Computed values

[r2SCAN] Cs2CdCoO4 (I-4, No. 82): unit-cell volume = 315.0 Å³, number of atoms in the cell = 16
[r2SCAN] Zn2SSe (P3m1): unit-cell volume = 84.53 Å³, number of atoms in the cell = 4
[PBEsol] PdCdSi (Fmmm, No. 69): unit-cell volume (24 atoms) = 399.8 Å³
[vdW-DF3-opt2] Ba2Ga (I4/mmm, No. 139): unit-cell volume (6 atoms) = 246.1 Å³
[PBE+D3] Cd5Hg3S7Se (R3m, No. 160): unit-cell volume (hexagonal axes) = 1249 Å³, number of formula units Z = 3
[PET-MAD-S 1.6 (machine-learned potential)] Pb4SnSe5 (R-3m): unit-cell volume (hexagonal axes) = 876.0 Å³, number of atoms in the cell = 30
[PBEsol] Ga3PAs2 (P6_3mc, No. 186): unit-cell volume (12 atoms) = 261.2 Å³
[r2SCAN] V3NbCo2 (P4/mmm, No. 123) (remark: doubtful): unit-cell volume (6 atoms) = 80.01 Å³
[r2SCAN+rVV10] Cs5S3 (I4/m, No. 87): unit-cell volume (Z = 4) = 1187 Å³, volume per atom = 37.08 Å³
[r2SCAN] Ca3HfZr2Bi6 (C2/m): unit-cell volume (Z = 2) = 718.5 Å³, volume per atom = 29.94 Å³
[r2SCAN] La2NiZnO6 (R-3, No. 148): unit-cell volume (hexagonal axes) = 345.8 Å³, number of atoms in the cell = 30
[LDA] Mg3CdS4 (P-43m): unit-cell volume = 179.5 Å³, number of formula units Z = 1
[r2SCAN] ordered Cd0.5Zn0.5Se (P6_3mc, No. 186): unit-cell volume (8 atoms) = 204.7 Å³
[HSE06] CdPb4S3Se2 (I4/mmm, No. 139): unit-cell volume (20 atoms) = 540.1 Å³
[r2SCAN] GdCoC2 (Cc, No. 9): unit-cell volume (16 atoms) = 195.8 Å³
[LAK] Mg3ZnO4 (Pm-3m, No. 221): unit-cell volume = 76.36 Å³, number of formula units Z = 1, volume per atom = 9.545 Å³
[r2SCAN+U] CsCuMo3O10 (Pna21): unit-cell volume (60 atoms) = 1150 Å³
[r2SCAN] VCr3B2 (Fmm2, No. 42): unit-cell volume (24 atoms) = 228.6 Å³, volume per atom = 9.524 Å³
[MACE-MPA-0 (machine-learned potential)] ZrFe3B2 (P6/mmm, No. 191): unit-cell volume (Z = 1) = 64.03 Å³
[r2SCAN] Mg4Ag2In5 (P2/m, No. 10): unit-cell volume (Z = 1) = 240.2 Å³, volume per atom = 21.84 Å³
[MACE-MPA-0 (machine-learned potential)] Ba2AlGaSn2H2 (P3m1, No. 156): unit-cell volume = 390.1 Å³, number of formula units Z = 2
[r2SCAN+D3(BJ)-ATM] Ca2CdZnSe2S2 (C2, No. 5): unit-cell volume (16 atoms) = 443.7 Å³, volume per atom = 27.73 Å³
[PBEsol] zinc germanium dinitride (ZnGeN2) (P2_1/c, No. 14): unit-cell volume = 190.8 Å³, number of atoms in the cell = 16
[r2SCAN] CuCrVS4 (Imma): unit-cell volume = 477.7 Å³, number of formula units Z = 4